First-principles data

AMSET without the carriers' screening of phonons (r2SCAN's bands fitted to HSE06's, with spin-orbit coupling) predicts that Al3C3Lu2N in P6_3/mmc (temperature: 900, bands: hse06, carriers: electrons, doping: 19) has a Seebeck coefficient calculated with AMSET at 900 K and an electron concentration of 10¹⁹ cm⁻³ of -392 uV/K, a peak n-type thermoelectric power factor S²σ at 900 K from AMSET of 17.9 μW/(cm K²), an n-type PF_max at 900 K (AMSET, best axis) of 26.4 μW/(cm K²), a best-to-worst-axis S²σ ratio at 900 K from AMSET, at the electron concentration that maximizes the best-axis S²σ of 16.1 and a maximum n-type thermoelectric figure of merit at 900 K for an assumed κL of 0.87.

AMSET without the carriers' screening of phonons (r2SCAN's bands fitted to HSE06's, with spin-orbit coupling) gives wulfenite (lead molybdate) in I4_1/a (temperature: 900, bands: hse06, carriers: electrons, doping: 19) a Seebeck coefficient calculated with AMSET at 900 K and an electron concentration of 10¹⁹ cm⁻³ of -548 uV/K.